First-principles data

At the r2SCAN shifted to the HSE06 gap level, Na2Sc2RhO6 (C2/m) shows a refractive index n for 589 nm light polarised at 36° to the c axis of 1.90, a n(589 nm) at 54° from the a axis of 2.05 and a refractive index at 589 nm for light polarized along b of 3.57.
At the r2SCAN shifted to the HSE06 gap level, triclinic Tm<sub>3</sub>AuO<sub>6</sub> (P-1) shows a n(589 nm) at 37° from the a axis of 1.96, a refractive index n for 589 nm light polarised at 25° to the c axis of 2.19 and a real part of the refractive index at 589 nm with the electric field 12° off the b axis of 2.29.
According to r2SCAN+rVV10 shifted to the HSE06 gap, USe₂Br₂ (No. 12) has a refractive index n for 589 nm light polarised at 44° to the c axis of 2.30, a refractive index at 589 nm for light polarized along b of 2.48 and a n(589 nm) at 22° from the a axis of 2.50.
According to r2SCAN shifted to the HSE06 gap, orthorhombic Sr<sub>2</sub>Cu<sub>3</sub>O<sub>5</sub> (Immm) has an index of refraction for a-polarized light (589 nm) of 2.11, a refractive index at 589 nm for light polarized along b of 3.26 and a c-axis refractive index at 589 nm of 2.77.
According to r2SCAN+rVV10 shifted to the HSE06 gap, orthorhombic Na<sub>2</sub>LiSrBr<sub>5</sub> (Cmc2<sub>1</sub>) has an index of refraction for a-polarized light (589 nm) of 1.75, a refractive index at 589 nm for light polarized along b of 1.74 and a c-axis refractive index at 589 nm of 1.74.
According to r2SCAN+rVV10 shifted to the HSE06 gap, C14H15Cl2HgN3 (P-1) has a n(589 nm) at 38° from the a axis of 1.65, a real part of the refractive index at 589 nm with the electric field 39° off the b axis of 1.94 and a refractive index n for 589 nm light polarised at 36° to the c axis of 3.23.
According to r2SCAN shifted to the HSE06 gap + spin-orbit coupling, CsPb2BiBr8 (P2/m) has a n(589 nm) at 44° from the a axis of 2.39, a refractive index at 589 nm for light polarized along b of 2.40 and a refractive index n for 589 nm light polarised at 45° to the c axis of 2.64.
According to r2SCAN+rVV10 shifted to the HSE06 gap, rhombohedral C<sub>8</sub>H<sub>10</sub>CuNS (R3) has a n<sub>⊥c</sub> (λ = 589 nm) of 1.90 and a c-axis refractive index at 589 nm of 1.85.
At the r2SCAN shifted to the HSE06 gap level, monoclinic Na<sub>2</sub>Ca<sub>3</sub>PbO<sub>6</sub> (C2/m) shows a refractive index at 589 nm for light polarized along b of 2.00, an index of refraction for 589 nm light polarized perpendicular to the bc-plane of 2.01 and a c-axis refractive index at 589 nm of 2.05.
According to r2SCAN+rVV10 shifted to the HSE06 gap, triclinic C<sub>15</sub>H<sub>9</sub>NO<sub>2</sub> (P-1) has a n(589 nm) at 21° from the a axis of 1.64, a real part of the refractive index at 589 nm with the electric field 13° off the b axis of 2.12 and a refractive index n for 589 nm light polarised at 35° to the c axis of 2.15.
According to r2SCAN shifted to the HSE06 gap, orthorhombic NaEuSiO<sub>4</sub> (Pnma) has an index of refraction for a-polarized light (589 nm) of 1.77, a refractive index at 589 nm for light polarized along b of 1.73 and a c-axis refractive index at 589 nm of 1.69.
At the r2SCAN+rVV10 shifted to the HSE06 gap level, triclinic C<sub>11</sub>H<sub>17</sub>ClO<sub>2</sub> (P-1) shows a n(589 nm) at 38° from the a axis of 1.61, an index of refraction at 589 nm for light polarized almost perpendicular to the ac-plane of 1.65 and a refractive index n for 589 nm light polarised at 47° to the c axis of 1.74.
According to r2SCAN+rVV10 shifted to the HSE06 gap, rhombohedral CuAlP<sub>2</sub>Se<sub>6</sub> (R3) has a n<sub>⊥c</sub> (λ = 589 nm) of 3.35 and a c-axis refractive index at 589 nm of 2.50.
At the r2SCAN shifted to the HSE06 gap level, orthorhombic Li<sub>6</sub>Sr<sub>3</sub>Nb<sub>2</sub>O<sub>11</sub> (Pmma) shows an index of refraction for a-polarized light (589 nm) of 1.94, a refractive index at 589 nm for light polarized along b of 1.91 and a c-axis refractive index at 589 nm of 1.95.
At the r2SCAN shifted to the HSE06 gap level, rhombohedral BiAuO<sub>2</sub> (R-3m) shows a n<sub>⊥c</sub> (λ = 589 nm) of 2.63 and a c-axis refractive index at 589 nm of 2.41.
At the r2SCAN+rVV10 shifted to the HSE06 gap level, monoclinic NaBa<sub>2</sub>YTe<sub>4</sub> (P2/m) shows a refractive index n for 589 nm light polarised at 39° to the c axis of 2.78, a refractive index at 589 nm for light polarized along b of 2.83 and a n(589 nm) at 20° from the a axis of 2.97.